Simulation summary

MgZr₂N [R3̄m, no. 166], neutral nitrogen vacancy defect by r2SCAN meta-GGA -> change in net magnetic moment per vacancy 0.00 μB
MgGa₂₆N₂₇ [F4̄3m, no. 216], neutral nitrogen vacancy defect by r2SCAN meta-GGA -> change in net magnetic moment per vacancy 0.00 μB
Mn2ThU7N16 [Amm2], neutral N vacancy by r2SCAN meta-GGA -> change in net magnetic moment per vacancy 3.12 μB
LiBiBr₄ [C2/m, no. 12], neutral bismuth vacancy defect by r2SCAN meta-GGA -> change in net magnetic moment per vacancy 1 μB
CeHfO2N [Pna21], neutral N vacancy by r2SCAN meta-GGA -> change in net magnetic moment per vacancy 0.16 μB
MgPt2 [Fd-3m], neutral Pt vacancy by r2SCAN meta-GGA -> change in net magnetic moment per vacancy 0.00 μB
Cu2W4O11Te2 [Cmcm], neutral O vacancy by r2SCAN meta-GGA -> change in net magnetic moment per vacancy 0.00 μB
Cu₃Se₂S [Cmcm, no. 63], neutral copper vacancy defect by r2SCAN meta-GGA -> change in net magnetic moment per vacancy 0.00 μB
Na₄CaPbIn₂SeS₇ [Pm, no. 6], neutral indium vacancy defect by r2SCAN meta-GGA -> change in net magnetic moment per vacancy 0.00 μB
Ba₃Ta₂O₇ [I4/mmm, no. 139], neutral oxygen vacancy defect by r2SCAN meta-GGA -> change in net magnetic moment per vacancy 0.00 μB